Computed values

Compound	Symmetry	Functional	Conventional cell volume [Å³]	Number of formula units Z	Volume per atom [Å³]
Ta4Co	I4/m	r²SCAN	168.1	2	16.81